First-principles data

Q: What does LDA give for ordered Ba₀.₅Sr₀.₅Ga (space group C2) (remark: doubtful: it includes the strain energy of another functional's geometry)?
A: The formation energy is -0.40 eV per atom.

Task: estimate the N12 result for In₃BP₃Sb (space group P3m1).
Answer: formation energy 0.26 eV per atom

Task: estimate the LDA result for AgPt₂Cu (space group Pmmm).
Answer: formation energy 0.01 eV per atom

Task: estimate the LDA result for ordered Cd₀.₄Hg₀.₆S₀.₂Se₀.₈ (space group R3m) (remark: doubtful: it includes the strain energy of another functional's geometry).
Answer: formation energy -0.32 eV per atom

Q: What does r2SCAN give for K₂NaAu₂ (space group P4₂/mnm)?
A: The formation energy is -0.24 eV per atom.

Task: estimate the r2SCAN result for Ti₃Pt₄ (space group R3̄).
Answer: formation energy -0.96 eV per atom

Task: estimate the r2SCAN result for Cu₆Au₁₂Ge (space group R3̄).
Answer: formation energy 0.02 eV per atom

Q: What does r2SCAN give for La₄Pd₃PtP₂As₂O₄ (space group Fmm2)?
A: The formation energy is -2.12 eV per atom.

Task: estimate the MACE-MPA-0 (machine-learned potential) result for YInO3 (space group P63/mmc).
Answer: formation energy -2.70 eV per atom

Task: estimate the r2SCAN result for Cs₂NaRhH₆ (space group P3̄m1).
Answer: formation energy -0.41 eV per atom

Q: What does PET-OMat-S (machine-learned potential) give for Ti₂Ni₂InBi (space group I4̄2d)?
A: The formation energy is -0.30 eV per atom.

Task: estimate the r²SCAN+rVV10 result for C14H22CoN4O10 (space group P-1).
Answer: formation energy -0.36 eV per atom

Task: estimate the TPSS result for Au2In (space group Fd-3m).
Answer: formation energy -0.05 eV per atom

Task: estimate the r2SCAN result for B20 NiSi.
Answer: formation energy -0.37 eV per atom
In experiments on NiSi (Pnma), the formation enthalpy is -85.9 kJ/mol.

Q: What does r2SCAN give for CsBiTe₂ (space group R3m)?
A: The formation energy is -0.73 eV per atom.

Task: estimate the r²SCAN+rVV10 result for Li₂CdGeBr₆ (space group R3).
Answer: formation energy -1.15 eV per atom

Task: estimate the r2SCAN result for Li₄PtGeO₆ (space group C2).
Answer: formation energy -1.83 eV per atom

Q: What does r2SCAN give for Ni₂SiP (space group Pmmn)?
A: The formation energy is -0.42 eV per atom.

Q: What does r²SCAN+rVV10 give for SmCuPCl (space group R3̄m)?
A: The formation energy is -1.55 eV per atom.

Q: What does r2SCAN give for Cs3AgCa2F9 (space group C2/m)?
A: The formation energy is -3.16 eV per atom.

Q: What does r²SCAN+rVV10 give for Ca3GaBi3 (space group Pnma)?
A: The formation energy is -0.82 eV per atom.

Task: estimate the r²SCAN+U result for CoV₃O₈ (space group Iba2).
Answer: formation energy -2.22 eV per atom

Q: What does r2SCAN give for WIr₈ (space group I4/mmm)?
A: The formation energy is -0.17 eV per atom.

Q: What does r2SCAN give for CaHf₂Pd₉ (space group P4/mmm)?
A: The formation energy is -0.79 eV per atom.

Task: estimate the RPA@r²SCAN result for TiMnIrSn (space group F4̄3m).
Answer: formation energy -0.49 eV per atom

Q: What does HSE06 give for Ge₅C₃ (space group P4̄m2) (remark: doubtful: it includes the strain energy of another functional's geometry)?
A: The formation energy is 1.17 eV per atom.

Q: What does r2SCAN give for Rh₂InTe (space group P2₁/c)?
A: The formation energy is -0.41 eV per atom.

Q: What does r2SCAN give for CaLaRh4Sn2 (space group P-6m2)?
A: The formation energy is -0.65 eV per atom.

Q: What does RPA@r²SCAN give for MgCN₂ (space group P6₃/mmc)?
A: The formation energy is -0.68 eV per atom.
Experiment gives MgCN2 (R-3m) a formation enthalpy of -61 kcal/mol (298 K).

Q: What does r2SCAN give for Cu2Mg2O3 (space group Cmm2)?
A: The formation energy is -1.88 eV per atom.

Q: What does r2SCAN give for Hf3Zr3FeAl2 (space group P-62m)?
A: The formation energy is -0.27 eV per atom.

Task: estimate the SevenNet-0+D3(BJ) (machine-learned potential) result for O2IF (space group Cc).
Answer: formation energy -0.85 eV per atom